At the r²SCAN level, LuAl3O6 [P212121] shows a magnetic moment of 0.00 μB/formula unit.

At the r²SCAN level, Mn5Si3C [P63/mcm] shows a net moment per formula unit of 12.08 μB.

According to r²SCAN+rVV10, CeInSe2 [R-3m] has a net magnetic moment of 0.00 μB per formula unit.

At the r²SCAN level, Cu2BeGeTe4 [I-42m] shows a total magnetic moment of 0.00 μB/formula unit.

At the PBEsol level, Cu4NpO5 [I4/m] (remark: another spin order may be lower) shows a net moment of 1.01 μB/formula unit.

According to r²SCAN+rVV10, Sc2ClF5 [Amm2] has a net magnetic moment of 0.00 μB per formula unit.

According to r²SCAN, Ni3Ir [C2/m] has a net magnetic moment of 2.75 μB per formula unit.

According to r²SCAN, Ta6Au3N2 [P63/mcm] has a total spin moment per formula unit of 0.00 μB.

According to r²SCAN+rVV10, CdInBr3 [Pnma] has a magnetic moment of 0.00 μB/formula unit.

At the r²SCAN+rVV10 level, AlSbO3 [P-31c] shows a magnetic moment of 0.00 μB/formula unit.

According to PBE, KCr3S5 [C2/m] has a total magnetic moment per formula unit of 0.00 μB.

At the r²SCAN level, B2 ScRh [Pm-3m] shows a total spin moment of 0.00 μB/formula unit.

According to PBEsol, CaBiO2Br [Cmmm] has a magnetic moment of 0.00 μB per formula unit.

At the r²SCAN+U level, CeMn2O6 [P-31m] (remark: the magnetic order is undecided) shows a total spin moment of 0.00 μB per formula unit.

At the r²SCAN+rVV10 level, Co3Cu4 [R3m] (remark: another spin order may be lower) shows a net magnetic moment of 5.37 μB/formula unit.

According to r²SCAN+U+rVV10, Rb6Mn2ZrO2F10 [I4/mmm] has a magnetic moment per formula unit of 0.00 μB.

According to r²SCAN, PdZnAl4As4 [I-4] has a total magnetic moment per formula unit of 0.00 μB.

At the r²SCAN level, C14 Laves phase TiCr2 shows a net magnetic moment of 0.00 μB/formula unit.

According to mBEEF, BaSrCaFeSe6 [F-43m] (remark: another spin order may be lower) has a magnetic moment of 3.55 μB per formula unit.

According to r²SCAN, Y2W3O12 [P-1] has a magnetic moment per formula unit of 0.00 μB.

According to optB86b-vdW, Lu2Se [P63/mmc] (remark: the magnetic order is undecided) has a magnetic moment of 0.9 μB/formula unit.

At the r²SCAN+U level, Rb2LiCoF6 [P-3m1] shows a total spin moment of 0.00 μB/formula unit.

At the r²SCAN level, Y5Zn2Bi [I4/mcm] (remark: the magnetic order is undecided) shows a net magnetic moment of 0.28 μB per formula unit.

At the r²SCAN level, ScRu4Sn3 [I4/mmm] shows a magnetic moment of 0.00 μB/formula unit.

According to HSE06, dolomite-type SrSn(BO3)2 [R-3] has a magnetic moment of 0.00 μB per formula unit.

According to r²SCAN+rVV10, NiPd2P4S2 [P21/c] has a net magnetic moment of 0.00 μB per formula unit.

According to PBE, Pb2ZrRuO6 [I4/m] (remark: another spin order may be lower) has a total magnetic moment of 2.0 μB per formula unit.

At the r²SCAN level, Ca4SiN4 [P21/c] shows a magnetic moment per formula unit of 0.00 μB.

According to WC, CoAgCu4 [R-3m] (remark: another spin order may be lower) has a magnetic moment per formula unit of 1.59 μB.

At the r²SCAN level, RaOs2O6 [Fd-3m] shows a net moment of 0.00 μB/formula unit.

At the PBEsol level, Gd2Pd4Si3Ge [Amm2] (remark: another spin order may be lower) shows a total spin moment per formula unit of 14.09 μB.

According to PBE, Fe2PI [P-6m2] (remark: another spin order may be lower) has a net magnetic moment of 3.64 μB per formula unit.